Simulation summary

orthorhombic scandium dioxide (ScO2) [#71] | r2SCAN | formation energy: -3.02 eV per atom
orthorhombic CuC2O4·3H2O [#54] | r²SCAN+U+rVV10 | calculated lowest direct bandgap: 2.04 eV
trigonal ordered Cd0.125Mg0.375Zn0.5Se [#156] | r2SCAN | directionally averaged hole effective mass (harmonic mean): 0.508 mₑ
monoclinic Y4BiAs2Se [#10] | r²SCAN+rVV10 | color coordinate L*: 63 | CIELAB a* (+ red, − green): 1 | color parameter b*: -2 | chroma C*: 2
monoclinic Pd7In5 [#12], (0 0 1) surface plane | r2SCAN | adsorption energy E_ads of O at the r2SCAN level: 1.054 eV | adsorption energy of OOH calculated with the r²SCAN functional: 3.53 eV | E_ads(O) − E_ads(OOH) (r²SCAN): -2.48 eV
rhombohedral CdSnF6 [#148] | r2SCAN | ⟨q_Bader⟩(Cd): 1.58 e | ⟨q_Bader⟩(Sn): 2.86 e | ⟨q_Bader⟩(F): -0.74 e
stannite Cu2HgSnSe4, recoil-free γ-ray resonance absorption by tin-119 | r2SCAN | Sn Mössbauer shift δ (w.r.t. CaSnO3 or SnO2): 1.93 mm/s | Mössbauer quadrupole splitting of tin: 0.16 mm/s | electric field gradient Vzz at Sn: -1.92 ×10²¹ V/m² | η of the EFG at Sn: 0.00
Ga3BP4 [Pmm2] | PBEsol+D3(BJ) | calculated direct band gap: 0.830 eV